First-principles data

Crystal & Symmetry & System & Method & Remark & Result \\
\hline
rhodonite (MnSiO$_3$) & - & at 300 K & r²SCAN+U & - & frequency at which the normalised accumulated lattice thermal conductivity reaches 50% 55 cm⁻¹; frequency at which the normalised accumulated lattice thermal conductivity reaches 90% 230 cm⁻¹ \\
lenaite (AgFeS$_2$) & - & - & r2SCAN & - & T$_N$ 858 K; molecular-field ordering temperature 1340 K; Curie-Weiss temperature θ$_{CW}$ -1310 K; magnon band width 168 meV; spin-wave velocity along the fastest direction 68 km s⁻¹; slowest magnon speed 48 km s⁻¹ \\
K$_3$LiZn$_2$H$_8$ & #164 & - & r2SCAN & - & shear modulus of elasticity 15.2 GPa; Young modulus 37.2 GPa; Poisson's ratio (μ) 0.22; density ρ 2.18 g/cm3; K 22.3 GPa; Ranganathan–Ostoja-Starzewski anisotropy index 0.33 \\
Ag$_3$TaSe$_2$S$_2$ & #31 & (010)-oriented surface & r²SCAN+rVV10 & - & specific surface energy 0.22 J/m^2 \\
CaRhPdSn$_2$ & #129 & - & r2SCAN & - & Fermi-level density of states g(E$_F$) in the presence of SOC 0.36 per eV per atom \\
SrPtZnSi$_2$ & #119 & - & r2SCAN & - & Zn quadrupolar coupling constant C$_Q$ (absolute value) 5.16 MHz; highest Zn NQR frequency 1.55 MHz; electric field gradient V$_{zz}$ at Si 1.07 ×10²¹ V/m² \\
Ta$_4$Ir$_5$Sb$_5$ & #82 & positive charge carriers (holes) & r²SCAN+SOC & The undoped crystal's own electrons and holes change the coefficient by 10 μV/K or more up to 10¹⁸ per cm³ at 900 K, and the second set's often at heavier doping and lower temperature too. Those values hang on the gap, and on giving electrons and holes the same relaxation time. HSE06 gives these bands a gap of 1.53 eV & maximum power factor per unit relaxation time (PF/τ) at 300 K 14 ×10¹⁰ W/(m K² s); maximum power factor per unit relaxation time (PF/τ) at 600 K 25 ×10¹⁰ W/(m K² s); maximum power factor per unit relaxation time (PF/τ) at 900 K 32 ×10¹⁰ W/(m K² s) \\
CaNiPt3O8 & R-3m & at 600 K & r²SCAN+U & - & median free path ℓ of the phonons that carry heat 45 nm; median speed of heat-carrying phonons 3.3 km s⁻¹; median τ$_{ph}$ (heat carriers) 12 ps \\
Ag$_4$HfTiSe$_6$ & #143 & - & r²SCAN+rVV10 & - & net magnetic moment μ 0.00 μB/atom \\
ZrRh$_2$ & #62 & (100)-oriented surface, 8.3 Å film & HSEsol & - & workfunction 3.92 eV \\
Cu$_2$PtSe$_4$ & #74 & - & r2SCAN & - & L* (CIELAB colour) 75; redness (a*) -1; CIE 1976 b* coordinate 3; CIELAB chroma 3 \\
Li$_3$BC$_2$ & #164 & - & r²SCAN, for the best-conducting or the mean polarisation & above a zero of ε1 at 2.89 eV that is too damped to count & energy ħω_pl of the lowest plasma resonance (highest-conductivity or mean polarisation) 5.63 eV \\
YAg$_3$P$_2$S$_8$ & #15 & - & r2SCAN & - & formation energy per atom -0.68 eV atom⁻¹ \\
La$_2$RhPtGa$_6$ & #38 & - & HISS & - & calculated bandgap energy 0.00 eV \\
Cs$_2$LiPuAt$_6$ & #225 & - & HSE06 & - & calculated direct gap E$_g$^dir 2.47 eV \\
GaCr$_2$VO$_6$ & #146 & - & r²SCAN+U & - & in-plane electron effective mass m*$_{ab}$ 14 m_e \\
SrMn$_5$As$_3$ & #63 & - & r2SCAN & - & highest spin moment in any atom-centred sphere 3.70 μ_B; energy difference E$_{non}$-AM − E$_{AM}$ between the most stable non-altermagnetic and altermagnetic orders -75 meV per magnetic atom \\
Zr$_2$Si(001) with an Ac(100) overlayer & - & - & r²SCAN+rVV10 & - & work of separation (WoS) 2.00 J/m^2; shortest interatomic distance across the interface 3.02 Å; contact potential -2.29 eV \\
Sr$_4$SeS$_3$ & #123 & - & r²SCAN+rVV10 & - & electric field gradient V$_{zz}$ at Se 1.25 ×10²¹ V/m²; selenium electric field gradient (EFG) asymmetry parameter 0.00 \\
C$_{19}$H$_{11}$N$_3$ & #2 & - & r²SCAN+rVV10 shifted to the HSE06 gap & - & real part of the refractive index at 589 nm with the electric field 48° off the b axis 1.73; n(589 nm) at 22° from c 1.89; real part of the refractive index at 589 nm with the electric field 42° off the b axis 3.15 \\
TlIO$_2$Cl$_2$ & #63 & - & r²SCAN+rVV10 shifted to the HSE06 gap & - & calculated absorption threshold measured from the band-gap energy 0.65 eV; optical absorption edge at 10 μm⁻¹ (direct transitions only) 2.92 eV; absorption coefficient at 589 nm from direct transitions 0.00 per μm; maximum theoretical PV efficiency for a 0.5-micrometer-thick absorber (direct absorption only) 7.0 % \\
Pd2Ni & I4/mmm & +1% uniaxial strain along [001] & PBEsol & - & lowest optical phonon frequency at Γ (imaginary shown as negative) 129.6 cm⁻¹ \\
MnFe2Sb2(PO4)6 & R-3 & at 300 K & r²SCAN+U & - & frequency at which the normalised accumulated lattice thermal conductivity reaches 50% 75 cm⁻¹; frequency at which the normalised accumulated lattice thermal conductivity reaches 90% 330 cm⁻¹ \\
Ni(OH)2 & P-3m1 & (10-10) surface, ending in OH over Ni, from the bulk band edges & r²SCAN+U+rVV10 & - & surface ionization energy 4.21 eV \\